{"formula": "monoclinic Ta2NbN5", "sg": "C2/m, monoclinic", "xc": "r²SCAN", "volume of the unit cell [Å³]": 201.4, "number of formula units Z": 2, "volume per atom [Å³]": 12.59}
{"formula": "orthorhombic Ti3TaSi4", "sg": "Pmmm, orthorhombic", "xc": "GGA-PBEsol", "cell volume (Z = 1) [Å³]": 115.9}
{"formula": "monoclinic HfNbSeTe3", "sg": "Pm, monoclinic", "xc": "r²SCAN+rVV10", "volume of the unit cell [Å³]": 164.5, "number of formula units Z": 1, "volume per atom [Å³]": 27.41}
{"formula": "hexagonal RbAgSe", "sg": "P63/mmc, hexagonal", "xc": "r²SCAN+rVV10", "unit-cell volume (6 atoms) [Å³]": 172.9}
{"formula": "monoclinic La2Pt2SbAs", "sg": "C2/m, monoclinic", "xc": "GGA-PBEsol", "conventional cell volume [Å³]": 557.2, "number of formula units Z": 4}
{"formula": "monoclinic Ba2SnO3", "sg": "P21/c, monoclinic", "xc": "r²SCAN", "unit-cell volume [Å³]": 995.5, "number of formula units Z": 8}
{"formula": "hexagonal In2SeS", "sg": "P-6m2, hexagonal", "xc": "PET-OMat-S+D3(BJ) (machine-learned potential)", "unit cell volume [Å³]": 222.3, "number of formula units Z": 2}
{"formula": "orthorhombic La2Rh2PdGe3", "sg": "Amm2, orthorhombic", "xc": "PET-MAD-S 1.6 (machine-learned potential)", "unit cell volume (16 atoms) [Å³]": 320.1}
{"formula": "rhombohedral CdHgS2", "sg": "R-3m, rhombohedral", "xc": "SG4", "conventional cell volume (hexagonal axes) [Å³]": 313.0, "number of formula units Z": 3}
{"formula": "tetragonal LaIr2B2N", "sg": "I4/mmm, tetragonal", "xc": "r²SCAN", "conventional cell volume (12 atoms) [Å³]": 153.6, "volume per atom [Å³]": 12.80}
{"formula": "tetragonal Sr2TiN2Br2", "sg": "I4/mmm, tetragonal", "xc": "PET-OMAD-S (machine-learned potential)", "unit cell volume (Z = 2) [Å³]": 274.9}
{"formula": "tetragonal Ta4GaSi", "sg": "P4/mcc, tetragonal", "xc": "r²SCAN", "unit-cell volume [Å³]": 196.7, "number of atoms in the cell": 12}
{"formula": "CsMo3Se3", "sg": "P63/m", "xc": "r²SCAN", "unit-cell volume (14 atoms) [Å³]": 369.3}
{"formula": "Li2MgSiSe3S", "sg": "P1", "xc": "HSE", "cell volume V (8 atoms) [Å³]": 182.4}
{"formula": "orthorhombic Ti2LiSn", "sg": "Cmmm, orthorhombic", "xc": "SG4", "volume of the unit cell (8 atoms) [Å³]": 134.6}
{"formula": "tetragonal Pt2Si", "sg": "I4/mmm, tetragonal", "xc": "r²SCAN", "volume of the conventional unit cell (6 atoms) [Å³]": 92.65}
{"formula": "Ga3NPSb", "sg": "P3m1", "xc": "GGA-PBEsol", "unit-cell volume (6 atoms) [Å³]": 117.2, "volume per atom [Å³]": 19.54}
{"formula": "double perovskite Ba2CoWO6", "xc": "r²SCAN+U", "unit cell volume [Å³]": 536.4, "number of atoms in the cell": 40}
{"formula": "tetragonal Ti2Fe2Ir2AlGa", "sg": "P-4m2, tetragonal", "xc": "MACE-MPA-0 (machine-learned potential)", "unit-cell volume [Å³]": 108.3, "number of atoms in the cell": 8}
{"formula": "tetragonal Cd5SeTe4", "sg": "I4/mmm, tetragonal", "xc": "r²SCAN", "volume of the unit cell (20 atoms) [Å³]": 546.0}
{"formula": "monoclinic Be(N3)Cl", "sg": "P2/c, monoclinic", "xc": "r²SCAN", "conventional cell volume [Å³]": 152.8, "number of formula units Z": 2, "volume per atom [Å³]": 15.28}
{"formula": "rhombohedral FeCo3Cu3O8", "sg": "R-3m, rhombohedral", "xc": "PBE+U", "volume of the unit cell (hexagonal axes) [Å³]": 586.8, "number of formula units Z": 3}
{"formula": "hexagonal Cr4AlSnC2", "sg": "P-6m2, hexagonal", "xc": "PET-OMat-S (machine-learned potential)", "conventional cell volume [Å³]": 96.25, "number of atoms in the cell": 8}
{"formula": "orthorhombic SrAuP", "sg": "Cmc21, orthorhombic", "xc": "GGA-PBEsol", "cell volume V [Å³]": 286.3, "number of formula units Z": 4, "volume per atom [Å³]": 23.86}
{"formula": "cubic Al3InAs4", "sg": "P-43m, cubic", "xc": "GFN1-xTB (tight binding)", "unit cell volume [Å³]": 180.9, "number of formula units Z": 1}
{"formula": "rhombohedral Pb3Bi2Te6", "sg": "R-3m, rhombohedral", "xc": "GFN1-xTB (tight binding)", "volume of the unit cell (hexagonal axes, Z = 3) [Å³]": 1000, "volume per atom [Å³]": 30.31}
{"formula": "hexagonal MoWN2", "sg": "P-6m2, hexagonal", "xc": "PET-MAD-S 1.6 (machine-learned potential)", "unit cell volume (8 atoms) [Å³]": 80.90}
{"formula": "cubic Al3GaN4", "sg": "P-43m, cubic", "xc": "GGA-PBE", "volume of the unit cell (8 atoms) [Å³]": 87.37}
{"formula": "orthorhombic ZrSnO4", "sg": "Cmmm, orthorhombic", "xc": "PET-MAD-S 1.6+D3(BJ) (machine-learned potential)", "volume of the conventional unit cell [Å³]": 149.1, "number of atoms in the cell": 12}
{"formula": "orthorhombic FeOF", "sg": "Cmcm, orthorhombic", "xc": "r²SCAN+U", "unit-cell volume (24 atoms) [Å³]": 295.2}
{"formula": "rhombohedral Al7N5As2", "sg": "R3m, rhombohedral", "xc": "GGA-PBEsol", "cell volume V (hexagonal axes) [Å³]": 550.8, "number of formula units Z": 3, "volume per atom [Å³]": 13.12}
{"formula": "NaLiTaNbO6", "sg": "R3", "xc": "r²SCAN", "cell volume (hexagonal axes) [Å³]": 359.2, "number of formula units Z": 3}